Computed values

Compound & Space group & Method & Result \\
\hline
trigonal Pa$_{2}$BaO$_{6}$ & P$\bar{3}$m1 & r2SCANh & cell volume (9 atoms) 132.8 Å³; volume per atom 14.75 Å³ \\
tetragonal ScBiO$_{3}$ & P4mm & rev-vdW-DF2 & volume of the unit cell 72.47 Å³; number of atoms in the cell 5 \\
rhombohedral Li$_{6}$TeO$_{6}$ & R$\bar{3}$ & PET-MAD-S 1.6 (machine-learned potential) & unit-cell volume (hexagonal axes, Z = 3) 383.4 Å³; volume per atom 9.830 Å³ \\
SiSe2 & C2221 & GGA-PBEsol & cell volume 669.7 Å³; number of atoms in the cell 24 \\
orthorhombic Ta$_{2}$O$_{5}$ & Pmmn & revPBE & volume of the unit cell (14 atoms) 200.1 Å³ \\
ErRhIn5 & P4/mmm & GGA-PBEsol & conventional cell volume (Z = 1) 155.3 Å³ \\
orthorhombic Ti$_{3}$Li$_{5}$O$_{8}$ & F222 & r2SCAN+U & cell volume (Z = 4) 569.0 Å³ \\
monoclinic In$_{2}$PdAg$_{5}$Au$_{2}$ & Pm & GGA-PBE & volume of the unit cell 188.3 Å³; number of formula units Z 1 \\